DFT results

BeF<sub>4</sub>Ge (No. 4)
functional: r²SCAN+rVV10
unit cell volume: 166.0 Å³
number of atoms in the cell: 12
volume per atom: 13.83 Å³

IrMn<sub>3</sub>Mo<sub>3</sub>Pd (No. 6)
functional: DFT-PBE
volume of the unit cell: 110.3 Å³
number of formula units Z: 1
volume per atom: 13.79 Å³

Ag<sub>3</sub>Pt<sub>2</sub> (No. 139)
functional: SevenNet-0 (machine-learned potential)
conventional cell volume (10 atoms): 168.5 Å³

BrFTl<sub>2</sub> (No. 123)
functional: SevenNet-0 (machine-learned potential)
conventional cell volume: 126.2 Å³
number of formula units Z: 1

CH6CaCl3N3 (Pnma)
functional: r²SCAN+rVV10
unit-cell volume: 888.2 Å³
number of atoms in the cell: 56

Li17MnHfTa17O36 (Cm)
functional: DFT-r2SCAN
unit cell volume: 1381 Å³
number of atoms in the cell: 144

AlGaP<sub>2</sub> (No. 115)
functional: DFT-PBEsol
unit cell volume: 81.03 Å³
number of formula units Z: 1

GdLuTi4Ir4 (Cmmm)
functional: SevenNet-0 (machine-learned potential)
remark: doubtful: it relaxed to a cell whose proportions differ from the given one's by over 8%
cell volume: 379.3 Å³
number of formula units Z: 2
volume per atom: 18.97 Å³

KO<sub>6</sub>ScSn<sub>2</sub> (No. 123)
functional: DFT-PBE
unit cell volume (10 atoms): 132.4 Å³
volume per atom: 13.24 Å³

Ge<sub>4</sub>Ni<sub>7</sub> (No. 44)
functional: DFT-r2SCAN
unit cell volume: 264.9 Å³
number of atoms in the cell: 22

RhHf (Pm-3m)
functional: SevenNet-l3i5 (machine-learned potential)
unit cell volume: 35.13 Å³
number of atoms in the cell: 2

Nb<sub>4</sub>O<sub>5</sub> (No. 137)
functional: DFT-PBEsol
unit cell volume (Z = 2): 209.4 Å³

Hg2Zn2SeSTe2 (Pm)
functional: PET-MAD-S 1.6 (machine-learned potential)
conventional cell volume: 446.8 Å³
number of atoms in the cell: 16

CrHfAs2 (P-3m1)
functional: DFT-r2SCAN
cell volume V: 73.94 Å³
number of formula units Z: 1

half-Heusler titanium cobalt antimonide (No. 216)
functional: rSCAN
cell volume (12 atoms): 199.9 Å³

wolfram (No. 229)
functional: GFN1-xTB (tight binding)
unit cell volume (2 atoms): 34.15 Å³